DFT results

## Ta2BP in R-3m
DFT (r2SCAN) results
volume of the conventional unit cell (hexagonal axes): 169.4 Å³
number of formula units Z: 3